DFT (r2SCAN) predicts that kyawthuite (bismuth antimonate) (for T = 600 K) has a lattice thermal conductivity (a) of 2.9 W/(m K), a lattice thermal conductivity (b) of 2.0 W/(m K) and a lattice thermal conductivity (c) of 3.1 W/(m K).